With r2SCAN, we obtain for LaPdPt3B (P6/mmm) a unit cell volume of 200.4 Å³ and a number of formula units Z of 2.